Calculated properties

MgY3N (space group R-3c)
functional: DFT (PBEsol)
conventional cell volume (hexagonal axes): 671.6 Å³
number of atoms in the cell: 30

AsTeCl (space group C2/m)
functional: optB88-vdW
conventional cell volume: 341.1 Å³
number of atoms in the cell: 12
volume per atom: 28.42 Å³

C4H14Cl2CoN2O6 (space group P21/c)
functional: r2SCAN meta-GGA
volume of the conventional unit cell: 584.1 Å³
number of formula units Z: 2

HfZrTiS6 (space group No. 149)
functional: HSE06+D3(BJ)
conventional cell volume (Z = 1): 181.8 Å³
volume per atom: 20.20 Å³

AlSiTe3 (space group No. 162)
functional: r2SCAN+rVV10
volume of the conventional unit cell: 291.6 Å³
number of atoms in the cell: 10

Tl2InTiCl6 (space group No. 148)
functional: vdW-DF
unit cell volume (hexagonal axes): 935.0 Å³
number of formula units Z: 3
volume per atom: 31.17 Å³

Zn4Si10O23F2 (space group No. 1)
functional: r2SCAN meta-GGA
volume of the unit cell: 548.0 Å³
number of formula units Z: 1

TaRuCoGa (space group P-43m)
functional: MACE-MPA-0 (machine-learned potential)
volume of the unit cell (16 atoms): 224.2 Å³

perovskite FeTiO3 (space group No. 62)
functional: r2SCAN+U
conventional cell volume: 202.8 Å³
number of atoms in the cell: 20

Hf2Sb (space group I4/mmm)
functional: r2SCAN meta-GGA
unit cell volume: 130.0 Å³
number of formula units Z: 2

TiPtSi (space group No. 216)
functional: PET-OMAD-S (machine-learned potential)
cell volume V (Z = 4): 199.3 Å³

Cs4TiO4 (space group No. 114)
functional: r2SCAN+U
cell volume (18 atoms): 463.7 Å³
volume per atom: 25.76 Å³

Ba2Zn (space group No. 139)
functional: rev-vdW-DF2
cell volume V: 248.5 Å³
number of atoms in the cell: 6

LuPdGe (space group No. 186)
functional: MACE-MPA-0 (machine-learned potential)
cell volume (Z = 2): 115.0 Å³

Cs2NbV3F12 (space group No. 166)
functional: r2SCAN+U
conventional cell volume (hexagonal axes): 909.9 Å³
number of formula units Z: 3
volume per atom: 16.85 Å³

PbMn2O6 (space group P-31m)
functional: DFT (PBEsol)
remark: not the ground state
volume of the unit cell: 97.26 Å³
number of atoms in the cell: 9